First-principles data

DFT-r2SCAN gives Rb2CO3 in P21/c a G of 10.8 GPa, a tensile modulus of 28.1 GPa, a ν of 0.30, a density of 3.56 g/cm³, a bulk modulus B of 18.2 GPa and an elastic anisotropy (universal index) of 3.8. In experiments on Rb2CO3 (P21/c), the density is 3.468 g/cm³.

DFT-r2SCAN gives Mg5PdAu2In2 in P4/mbm a volume per atom of 20.2 Å^3/atom.